Within DFT (PBEsol), wurtzite CdS in P6_3mc, No. 186 is found to have a cell volume of 99.65 Å³, a number of atoms in the cell of 4 and a volume per atom of 24.91 Å³. BeC2N4H2 in I-4, No. 82 was studied in DFT (PBE), where its conventional cell volume equals 930.2 Å³, its number of formula units Z equals 4 and its volume per atom equals 25.84 Å³.